Simulation summary

Ca3Pd2Ag3 [P-62m] by DFT-r2SCAN => modulus of the palladium nuclear quadrupole coupling e²Qq/h 166 MHz, highest nuclear quadrupole resonance frequency of palladium 49.7 MHz, silver electric field gradient (V_zz) 11.4 ×10²¹ V/m², EFG asymmetry parameter η at the Ag site 0.54
ScY2LaSb4 [P2/m, monoclinic] by r²SCAN+rVV10 => modulus of the scandium nuclear quadrupole coupling e²Qq/h 1.30 MHz, highest nuclear quadrupole resonance frequency of scandium 0.274 MHz